Computed values

We ran DFT-PBEsol on FePt3Ni2 [P-1] (C2/m order) and found that its net magnetic moment μ is 0.89 μ_B/atom.